Simulation summary

Q: What does r2SCAN give for LiO₆Sr₃Tc (#167)?
A: The electron effective mass mn* (density of states) is 14 m₀, the NC (300 K) is 1.4e+21 cm^-3, the energy separation to the next conduction band of the same spin is 0.00 eV, the effective hole mass is 5.2 m₀, the DOS effective mass m*_DOS (holes) is 6.6 m₀ and the hole effective density of states (Nv) at room temperature is 4.3e+20 cm^-3.

Task: estimate the r2SCAN result for the (100) face of Ag₅Cu₃ (#107) (5.9 Å film).
Answer: mean distance to the closest neighbouring atom 2.608 Å, separation of the film's two opposite outermost atomic planes 4.219 Å and separation of the closest pair of atoms 2.446 Å